At the r²SCAN level, ordered PbGe4Se0.5S1.5Te3 (Cm, #8) shows a ΔHf of -0.16 eV atom⁻¹. According to HSE06, the Al-vacancy pair (Al_Zn–V_Zn) in cubic ZnS (remark: the host may rearrange around Al_Zn–v_Zn(+1)) has a μ_spin(q = +1) of 0 μ_B.